Computed values

crystal	symmetry	method	formation energy from the elements [eV/atom]
MgHfN2	I4_1/amd, no. 141	r2SCAN meta-GGA	-1.70
NaCdPSe4	I-4, no. 82	r2SCAN+rVV10	-0.53
Mn4C3N	P-43m, no. 215	r2SCAN meta-GGA	0.18
GaZr4Se8	F-43m	r2SCAN+rVV10	-1.40